Within PET-MAD-S 1.6 (machine-learned potential), NbV$_{3}$N$_{5}$ (space group Cm, No. 8) is found to have a volume of the unit cell of 178.0 Å³ and a number of formula units Z of 2.